When RbAgSO4 [P31c] is calculated with r2SCAN, the effective mass of electrons in the (001) plane is 0.54 m0 and the conduction-band effective mass along c is 0.70 m0.